Simulation summary

## HfO2 (Pca21), Si on Hf's site next to Y on Hf's site
PBE0 results
remark: the host may rearrange around Si_Hf–Y_Hf(+1)
pair binding energy for (Si_Hf-Y_Hf)^{+} from Si_Hf^{+} + Y_Hf^{0} (positive if bound): 0.50 eV